DFT results

- SrCl2 [P42/mnm], lattice fixed to that of CaCl2: TASK theoretical Eg 8.0 eV; vs measured: unstrained SrCl2 (Fm-3m): band gap 7.5 eV
- RuMn5Nb6 [Immm], (001)-oriented surface, slab thickness = 6.5 Å: HISS theoretical Eg 0.0 eV
- Fe2ScGe2 [Pbcm]: hybrid DFT (HSE06) theoretical Eg 0.0 eV
- Rb3Ac2NpS6 [C2/m]: r2SCAN+rVV10 theoretical Eg 1.4 eV
- K7PbBi2B15O30 [R32]: DFT (r2SCAN) theoretical Eg 3.7 eV
- MgCdSi2Sb2P2 [C2]: DFT-PBEsol theoretical Eg 0.6 eV
- FeMnGe2 [P4/mmm]: PBEsol+SOC theoretical Eg 0.0 eV
- NiCsBr3 [P63/mmc], (11-20)-oriented surface, slab thickness = 7.4 Å: PBEsol+DMFT theoretical Eg 4.5 eV
- Ca5V3O14 [P63/m]: DFT (r2SCAN) theoretical Eg 0.0 eV
- Mg5Te4S [I-4m2]: r2SCAN+rVV10 theoretical Eg 2.8 eV
- Sn2ZnFeO6 [R3]: TASK theoretical Eg 0.0 eV
- ordered LaHg3Si0.5Ge0.5 [Amm2], lattice fixed to that of La2Zn6SiGe: HISS theoretical Eg 0.0 eV
- RhTi15S32 [R3m]: DFT (r2SCAN) theoretical Eg 0.0 eV
- Hf4Lu2BaS12 [Cmcm]: DD-RSH-CAM with spin-orbit coupling theoretical Eg 2.9 eV
- Au3Ba6Sb2As [C2/c]: DFT (r2SCAN) theoretical Eg 0.9 eV
- NbSi2 [Cmcm]: rSCAN theoretical Eg 0.0 eV; vs measured: NbSi2 (P6222): band gap 0 eV (a metal, no gap)